Simulation summary

According to PBE0, MoF3 (space group R-3c, No. 167) (remark: not the ground state) has a conventional cell volume (hexagonal axes) of 356.6 Å³ and a number of atoms in the cell of 24.
At the HSE06 level, NaGa3N3H (space group P3m1, No. 156) shows a conventional cell volume of 280.8 Å³ and a number of formula units Z of 3.
According to r2SCAN, LiC6 (space group R-3m, No. 166) has a conventional cell volume (hexagonal axes) of 177.4 Å³ and a number of formula units Z of 3.
According to r2SCAN, Cr2Mo5 (space group C2/m) has a conventional cell volume of 202.9 Å³, a number of atoms in the cell of 14 and a volume per atom of 14.50 Å³.
At the PBE level, Fe2AuNi (space group P2/m, No. 10) shows a conventional cell volume (4 atoms) of 53.25 Å³ and a volume per atom of 13.31 Å³.
According to r2SCAN, Sc2MoZn (space group P4/mmm, No. 123) has a conventional cell volume (4 atoms) of 73.79 Å³.
At the PBE level, Ta7Re3Ni6B2 (space group Amm2, No. 38) shows a conventional cell volume (36 atoms) of 490.7 Å³.
According to r2SCAN+D3(BJ), Bi4Sb2SeTe8 (space group Cm, No. 8) has a conventional cell volume of 1015 Å³ and a number of formula units Z of 2.
At the r2SCAN level, Rh3V2O10 (space group P21/c, No. 14) shows a conventional cell volume (30 atoms) of 308.4 Å³.
At the r2SCAN level, Au5Cu (space group Pmmm, No. 47) shows a conventional cell volume (6 atoms) of 99.27 Å³ and a volume per atom of 16.55 Å³.
According to PET-OMat-S (machine-learned potential), Hf3V2N5 (space group Immm, No. 71) has a conventional cell volume of 213.9 Å³ and a number of atoms in the cell of 20.
At the rev-vdW-DF2 level, MnBiTe3 (space group C2/m) shows a conventional cell volume of 598.4 Å³, a number of atoms in the cell of 20 and a volume per atom of 29.92 Å³.
At the vdW-DF-cx level, Fe2P-type Pt2Ge (space group P-62m) shows a conventional cell volume (9 atoms) of 137.8 Å³ and a volume per atom of 15.31 Å³.
At the PBE level, AuIn4 (space group Ccce, No. 68) shows a conventional cell volume of 514.6 Å³ and a number of formula units Z of 4.
According to r2SCAN, K2Au2TiSe4 (space group C222, No. 21) has a conventional cell volume of 488.2 Å³ and a number of atoms in the cell of 18.
According to r2SCAN, CaTa2Ru3 (space group P4/mmm, No. 123) has a conventional cell volume (Z = 1) of 103.0 Å³ and a volume per atom of 17.16 Å³.
At the PBE level, Sc3GaN4 (space group R-3m) shows a conventional cell volume (hexagonal axes) of 265.0 Å³ and a number of atoms in the cell of 24.
According to PBE, Cs3GaO3 (space group C2/m, No. 12) has a conventional cell volume of 681.7 Å³ and a number of formula units Z of 4.
According to PET-MAD-S 1.6 (machine-learned potential), MgAu5Ag2 (space group I4/mmm, No. 139) has a conventional cell volume of 281.0 Å³ and a number of formula units Z of 2.
According to r2SCAN, ordered Sn0.2Ge0.4Si0.4 (space group R3m, No. 160) has a conventional cell volume (hexagonal axes) of 718.7 Å³ and a number of atoms in the cell of 30.
According to PET-OMat-S (machine-learned potential), Hf2ZrNi (space group P4/mmm) has a conventional cell volume of 76.74 Å³, a number of formula units Z of 1 and a volume per atom of 19.19 Å³.
According to r2SCAN, ZrTe (space group I41md, No. 109) has a conventional cell volume of 194.6 Å³ and a number of atoms in the cell of 8.
At the r2SCAN+rVV10 level, SnMoO4 (space group P213, No. 198) shows a conventional cell volume (Z = 4) of 373.7 Å³ and a volume per atom of 15.57 Å³.
According to rVV10, ordered Hf0.6Zr0.4S1.2Te0.8 (space group Cm, No. 8) has a conventional cell volume of 800.3 Å³ and a number of atoms in the cell of 30.